## AgBiCa₂S₄ (space group Fmm2), v_Ca defect
r2SCAN with HSE06 band edges results
remark: further charges may be stable
transition level above valence band (-1/-2): 0.28 eV
transition level below conduction band (-1/-2): 1.03 eV

## Cs₃DyS₆Tb₂ (space group C2/m), Zr_Dy defect
DD-RSH-CAM results
remark: further charges may be stable; 4f levels left out
transition level above valence band (+1/0): 3.12 eV
transition level below conduction band (+1/0): 0.56 eV

## Lu2Ti4O11 (space group C2/c), Nb on Ti's site, site 8f at 0.03 0.48 0.4
HSE06 results
transition level above valence band (+1/0): 4.04 eV
transition level below conduction band (+1/0): 0.77 eV
transition level above valence band (0/-1): 4.69 eV
transition level below conduction band (0/-1): 0.12 eV

## F₆NiSr (space group R3̄m), Na_Sr defect
r2SCAN with HSE06 band edges results
remark: further charges may be stable
transition level above valence band (0/-1): 1.24 eV
transition level below conduction band (0/-1): 2.69 eV

## HgCd3S4 (space group P-43m), F on S's site
HSE06 results
transition level above valence band (+1/0): 1.65 eV
transition level below conduction band (+1/0): 0.01 eV

## Ga₂GeO₅ (space group Cmcm), Oᵢ defect
r2SCAN with HSE06 band edges results
transition level above valence band (+3/+2): 0.80 eV
transition level below conduction band (+3/+2): 3.75 eV
transition level above valence band (+2/+1): 1.27 eV
transition level below conduction band (+2/+1): 3.27 eV
transition level above valence band (+1/0): 1.81 eV
transition level below conduction band (+1/0): 2.74 eV

## LaO₉Ta₃ (space group C2/m), W_Ta defect, site 4i at 0.25 0 0.73
DD-RSH-CAM results
remark: further charges may be stable
transition level above valence band (+1/0): 3.80 eV
transition level below conduction band (+1/0): 1.13 eV
transition level above valence band (0/-1): 4.85 eV

## silver tetrachloroaurate (space group C2/c), Agᵢ defect
DD-RSH-CAM results
remark: further charges may be stable
transition level above valence band (+1/0): 2.11 eV
transition level below conduction band (+1/0): 0.79 eV

## orthorhombic CaZrO3 (space group Pnma), Al on Zr's site
r2SCAN with HSE06 band edges results
remark: further charges may be stable
transition level above valence band (0/-1): 1.24 eV
transition level below conduction band (0/-1): 4.40 eV

## tin hexaselenohypodiphosphate (space group P2₁/c), I_Se defect, site 4e at 0.1 0.19 0.94
DD-RSH-CAM results
transition level above valence band (+1/-1): 1.22 eV
transition level below conduction band (+1/-1): 0.51 eV

## C-type yttrium(III) oxide, Sn_Y defect, site 8a at 0 0 0
DD-RSH-CAM results
transition level above valence band (+1/-1): 5.09 eV
transition level below conduction band (+1/-1): 1.96 eV
transition level above valence band (-1/-2): 6.34 eV
transition level below conduction band (-1/-2): 0.72 eV
transition level above valence band (-2/-3): 6.42 eV
transition level below conduction band (-2/-3): 0.63 eV

## pyrite-type SnO2 (space group Pa-3), interstitial O
HSE06 results
transition level above valence band (+2/+1): 0.67 eV
transition level below conduction band (+2/+1): 1.90 eV
transition level above valence band (+1/0): 1.13 eV
transition level below conduction band (+1/0): 1.43 eV